crystal & space group & functional & result \\
\hline
B2PN & P-4m2 & r2SCAN meta-GGA & cell volume (Z = 1) 34.85 Å³ \\
InSn & Pm-3m & r2SCAN meta-GGA & cell volume 53.45 Å³; number of atoms in the cell 2 \\
CuV2S4 & Fd-3m & vdW-DF-cx & cell volume (Z = 8) 917.8 Å³; volume per atom 16.39 Å³ \\
HgGeBi2 & I-42d & DFT (PBEsol) & cell volume (Z = 4) 551.0 Å³ \\
2H-WSSe & - & PBE+D3(BJ) & cell volume (Z = 2) 111.2 Å³ \\
Y2Cu2Zn & Immm & r2SCAN meta-GGA & cell volume (Z = 2) 195.4 Å³ \\
NiAs-type baria & - & PBEsol+D3(BJ)+SOC & cell volume 77.09 Å³; number of formula units Z 2 \\
Hf2CrIn & Cmmm & HSE06 hybrid DFT & cell volume (Z = 2) 152.9 Å³ \\
CaAg2Te2 & P-3m1 & DFT-LDA & cell volume (Z = 1) 126.7 Å³; volume per atom 25.34 Å³ \\
CsRb2VSe4 & I-42m & r2SCAN+rVV10 & cell volume (16 atoms) 564.2 Å³; volume per atom 35.26 Å³ \\
FeZrO4 & P1 & r2SCAN+U & cell volume 864.7 Å³; number of atoms in the cell 72 \\
SiSn & P3m1 & DFT (PBE) & cell volume 167.1 Å³; number of formula units Z 3 \\
Pb3SnO8 & P3221 & r2SCAN meta-GGA & cell volume 591.5 Å³; number of atoms in the cell 36 \\
BaPt5In2 & Cmc21 & r2SCAN meta-GGA & cell volume 663.7 Å³; number of atoms in the cell 32; volume per atom 20.74 Å³ \\
PtNi2Pb4 & R-3m & SevenNet-l3i5 (machine-learned potential) & cell volume (hexagonal axes, 21 atoms) 467.1 Å³ \\
Li7Fe4Co4As8 & Pmm2 & r2SCAN meta-GGA & cell volume 362.2 Å³; number of atoms in the cell 23 \\
Mg2FePdGe2 & P4/nmm & r2SCAN meta-GGA & cell volume 204.5 Å³; number of atoms in the cell 12; volume per atom 17.04 Å³ \\
Sc2AlCrO6 & R3 & r2SCAN+U & cell volume (hexagonal axes, Z = 6) 610.2 Å³ \\
SmBi & Fm-3m & r2SCAN meta-GGA & cell volume 265.4 Å³; number of formula units Z 4 \\
Cu4ZnW5O20 & P1 & r2SCAN+U & cell volume (60 atoms) 666.0 Å³ \\
FeIr2Al4 & P4/mmm & PET-OMat-S (machine-learned potential) & cell volume (14 atoms) 203.7 Å³; volume per atom 14.55 Å³ \\
PrRhNiGe9 & C2/c & DFT (PBE) & cell volume (48 atoms) 946.6 Å³ \\
W3MoS5Se3 & P3m1 & rev-vdW-DF2 & cell volume 226.8 Å³; number of formula units Z 1; volume per atom 18.90 Å³ \\
NaVMoO6 & P21/m & r2SCAN meta-GGA & cell volume (18 atoms) 233.6 Å³ \\
ThNH & Pnma & r2SCAN+rVV10 & cell volume (Z = 4) 178.6 Å³ \\
ScHfSn & P4/nmm & r2SCAN+rVV10 & cell volume (Z = 2) 138.7 Å³ \\
Na2NiFe2O5 & R3m & r2SCAN+U & cell volume (hexagonal axes, Z = 3) 312.6 Å³; volume per atom 10.42 Å³ \\
CsScMoWO8 & P3m1 & RPBE & cell volume (12 atoms) 274.5 Å³ \\
HfSe5 & Cmcm & r2SCAN+rVV10 & cell volume (24 atoms) 623.8 Å³; volume per atom 25.99 Å³ \\
B2Al3P5 & R3m & r2SCAN meta-GGA & cell volume (hexagonal axes) 508.4 Å³; number of formula units Z 3 \\
K2EuCuCl6 & I4/mmm & r2SCAN+rVV10 & cell volume 545.4 Å³; number of atoms in the cell 20 \\
C10H18AgN3O6 & P-1 & r2SCAN+rVV10 & cell volume (76 atoms) 660.4 Å³; volume per atom 8.690 Å³ \\